- LaRu2Ge2 (I4/mmm): r²SCAN bare Drude plasma energy 3.98 eV, lowest unscreened intraband plasma energy over electric-field directions 3.18 eV, position of the lowest plasmon resonance 14.37 eV, percentage of solar radiation absorbed by an opaque slab 51 %, luminous transmittance T_lum for a 10 nm thin film 29 %, hyperbolic spectral bandwidth Δ(ħω) 0.00 eV
- Na3In3CrBr8 (C2/m): r2SCAN+U+rVV10 calculated minimum vertical gap between the valence and conduction bands 1.36 eV
- Hf3PbO8 (Immm), (001)-plane biaxial strain: -2%: HSE06 calculated energy band gap 3.34 eV
- RhPt4 (R-3m): r²SCAN modulus of the Rh atomic spin moment with SO coupling 0.95 μB